Calculations on interstitial H in BaLa2ZnO5 [I4/mcm] (in the growth that favours it most) with r²SCAN with HSE06 band edges yield an E_form (EF at midgap) of 0.82 eV. Calculations on a Ca interstitial (Ca_i) in CaAg2O4 [I4_1/a] (host decomposition products as atomic reservoirs) with r²SCAN with HSE06 band edges (remark: further charges may be stable) yield an E_form (EF at midgap) of 3.77 eV. With r²SCAN with HSE06 band edges, we obtain for a N-on-O substitution (N_O) in YB3O6 [Ibam] (Wyckoff site 16k, x = 0.15, y = 0.4, z = 0.15, growth conditions minimizing the defect formation energy) an E_form (EF at midgap) of 1.81 eV. With r²SCAN+rVV10 with HSE06 band edges, we obtain for a Sn-on-In substitution (Sn_In) in CuPt-ordered InAs0.5P0.5 [R3m] (Wyck. 3a, frac. coords. 0 0 0, most defect-favoring growth limit) an E_form (EF at midgap) of -0.20 eV.